Simulation summary

According to r2SCAN meta-GGA, Li3ScO3 in Pm-3m has a cell volume (Z = 1) of 72.45 Å³.
According to DFT-LDA, orthorhombic ZnGeO₃ in Amm2, #38 has a cell volume (Z = 2) of 138.8 Å³.
According to DFT (PBEsol), NiPtAgCuRu4 in Pmm2 has a cell volume of 107.1 Å³ and a number of formula units Z of 1.
At the PBE+D3(BJ) level, hexagonal ordered W₀.₅Mo₀.₅O₂ in P6̄m2, #187 shows a cell volume of 68.72 Å³ and a number of atoms in the cell of 6.
At the r2SCAN meta-GGA level, orthorhombic Ni₅Te₃ in Pmmn, #59 shows a cell volume (16 atoms) of 261.3 Å³.
According to r2SCAN meta-GGA, orthorhombic TiTaO₄ in Cmmm, #65 has a cell volume of 134.9 Å³ and a number of formula units Z of 2.
According to DFT (PBEsol), tetragonal Ca₅Si₂Sb in I4/mcm, #140 has a cell volume (Z = 4) of 862.4 Å³.
According to r2SCAN meta-GGA, hexagonal SrCu in P6/mmm, #191 has a cell volume (Z = 2) of 130.1 Å³ and a volume per atom of 32.53 Å³.
According to r2SCAN meta-GGA, MnCo3Ni6 in P21/m has a cell volume of 217.8 Å³ and a number of formula units Z of 2.
According to r²SCAN+rVV10, tetragonal RbGa₂Bi₂ in I4/mmm, #139 has a cell volume of 328.2 Å³ and a number of atoms in the cell of 10.
At the SevenNet-l3i5 (machine-learned potential) level, α-PbO2-type SnO₂ in Pbcn, #60 shows a cell volume (12 atoms) of 148.6 Å³.
At the r2SCAN meta-GGA level, Pb2Cu(BO3)2 in P21/c shows a cell volume (22 atoms) of 279.0 Å³.
At the DFT (PBEsol) level, monoclinic Li₂MgI₄ in P2/m, #10 shows a cell volume (7 atoms) of 205.5 Å³.
At the DFT (PBEsol) level, tetragonal Lu₂VPO₈ in I4̄m2, #119 shows a cell volume (Z = 2) of 290.5 Å³.
At the r²SCAN+rVV10 level, cubic La₃Sn in Pm3̄n, #223 shows a cell volume of 263.6 Å³ and a number of formula units Z of 2.
According to PET-OMat-S (machine-learned potential), CuAu-ordered Ga₀.₅Al₀.₅N in P4̄m2, #115 has a cell volume of 44.76 Å³, a number of atoms in the cell of 4 and a volume per atom of 11.19 Å³.
At the DFT (PBEsol) level, rhombohedral Ba₃Ho₄O₉ in R32, #155 shows a cell volume (hexagonal axes) of 790.1 Å³ and a number of formula units Z of 3.
According to r²SCAN+rVV10, rhombohedral LiSnCl₃ in R3c, #161 has a cell volume (hexagonal axes) of 728.7 Å³ and a number of atoms in the cell of 30.
According to r²SCAN+rVV10, rhombohedral GeTe has a cell volume (hexagonal axes, Z = 3) of 163.9 Å³.
According to r2SCAN meta-GGA, cubic MgPdCuAu in F4̄3m, #216 has a cell volume of 239.8 Å³ and a number of atoms in the cell of 16.
At the SevenNet-0 (machine-learned potential) level, tetragonal BaMnSb₂ in I4/mmm, #139 shows a cell volume (16 atoms) of 496.9 Å³ and a volume per atom of 31.06 Å³.
According to r²SCAN+rVV10, orthorhombic Cd₄BeTe₅ in Imm2, #44 has a cell volume (Z = 2) of 637.0 Å³ and a volume per atom of 31.85 Å³.
According to r2SCAN meta-GGA, cubic Ca₆InGaO₂ in Fm3̄m, #225 has a cell volume of 893.3 Å³ and a number of atoms in the cell of 40.
At the DFT (PBEsol) level, orthorhombic BaSrZnBi₂ in Cmc2₁, #36 shows a cell volume of 687.9 Å³, a number of formula units Z of 4 and a volume per atom of 34.40 Å³.